Simulation summary

r²SCAN+U predicts that rhombohedral In2MnZnO6 [R3] has an opposite-spin valence band edge below the VBM of 0.05 eV and an opposite-spin conduction band edge above the CBM of 0.79 eV.
r²SCAN+rVV10 gives monoclinic CeCs2P2S7 [C2] an opposite-spin valence band edge below the VBM of 1.09 eV and an opposite-spin conduction band edge above the CBM of 0.50 eV.
r²SCAN+U gives triclinic Ca3Cr3P4O16 [P-1] an opposite-spin valence band edge below the VBM of 0.32 eV and an opposite-spin conduction band edge above the CBM of 0.03 eV.
r2SCAN gives tetragonal AcCmV2O8 [I-4m2] an opposite-spin valence band edge below the VBM of 0.49 eV and an opposite-spin conduction band edge above the CBM of 0.10 eV.
r²SCAN+U gives Cs3MoF8 [I-42m] an opposite-spin valence band edge below the VBM of 1.57 eV and an opposite-spin conduction band edge above the CBM of 0.42 eV.
r²SCAN+U predicts that trigonal PuSrTlBr6 [P-31c] has an opposite-spin valence band edge below the VBM of 0.48 eV and an opposite-spin conduction band edge above the CBM of 1.68 eV.
r²SCAN+rVV10 predicts that rhombohedral ZrNp3Rb3S8 [R-3m] has an opposite-spin valence band edge below the VBM of 2.16 eV and an opposite-spin conduction band edge above the CBM of 0.35 eV.
r²SCAN+U gives monoclinic NpTlK2Cl6 [P21/c] an opposite-spin valence band edge below the VBM of 1.64 eV and an opposite-spin conduction band edge above the CBM of 0.56 eV.
r²SCAN+U gives triclinic V2PuPaO8 [P1] an opposite-spin valence band edge below the VBM of 2.02 eV and an opposite-spin conduction band edge above the CBM of 0.86 eV.
r²SCAN+U predicts that monoclinic V5Ba5O14 [C2] has an opposite-spin valence band edge below the VBM of 2.20 eV and an opposite-spin conduction band edge above the CBM of 0.42 eV.
r²SCAN+rVV10 gives trigonal Ti2MnS6 [P-3m1] an opposite-spin valence band edge below the VBM of 0.01 eV and an opposite-spin conduction band edge above the CBM of 0.00 eV.
r²SCAN+U gives CoFe2(AsO4)2(OH)2·4H2O [P21/c] an opposite-spin valence band edge below the VBM of 0.28 eV and an opposite-spin conduction band edge above the CBM of 0.01 eV.
r²SCAN+rVV10 gives triclinic C26H30N2NiO4P2S4 [P-1] an opposite-spin valence band edge below the VBM of 0.56 eV and an opposite-spin conduction band edge above the CBM of 0.32 eV.
r2SCAN predicts that CeMg2H7 [P41212] has an opposite-spin valence band edge below the VBM of 2.00 eV and an opposite-spin conduction band edge above the CBM of 0.33 eV.
r²SCAN+rVV10 gives triclinic C18H14Cl4CuN4O10 [P-1] an opposite-spin valence band edge below the VBM of 0.03 eV and an opposite-spin conduction band edge above the CBM of 0.05 eV.
r²SCAN+rVV10 predicts that orthorhombic CrCoFr2S4 [Fddd] has an opposite-spin valence band edge below the VBM of 0.80 eV and an opposite-spin conduction band edge above the CBM of 1.19 eV.
r2SCAN predicts that monoclinic RuCuBaF7 [Cc] has an opposite-spin valence band edge below the VBM of 0.41 eV and an opposite-spin conduction band edge above the CBM of 1.39 eV.
r²SCAN+U gives tetragonal UK2CsF8 [I4/mmm] an opposite-spin valence band edge below the VBM of 2.09 eV and an opposite-spin conduction band edge above the CBM of 0.72 eV.
r2SCAN predicts that trigonal CuLiCs2F6 [P-3m1] has an opposite-spin valence band edge below the VBM of 0.51 eV and an opposite-spin conduction band edge above the CBM of 5.29 eV.
r²SCAN+U predicts that triclinic V10Ca3O25 [P1] has an opposite-spin valence band edge below the VBM of 2.21 eV and an opposite-spin conduction band edge above the CBM of 0.37 eV.
r2SCAN gives trigonal PtGdSbO6 [P312] an opposite-spin valence band edge below the VBM of 0.04 eV and an opposite-spin conduction band edge above the CBM of 0.07 eV.
r²SCAN+U predicts that tetragonal VNbO4 [I41/a] has an opposite-spin valence band edge below the VBM of 1.82 eV and an opposite-spin conduction band edge above the CBM of 0.31 eV.
r2SCAN predicts that orthorhombic UNiCaS3 [Cmcm] has an opposite-spin valence band edge below the VBM of 0.43 eV and an opposite-spin conduction band edge above the CBM of 0.38 eV.
r²SCAN+rVV10 gives orthorhombic GdRb5O4 [Pmmn] an opposite-spin valence band edge below the VBM of 0.02 eV and an opposite-spin conduction band edge above the CBM of 0.03 eV.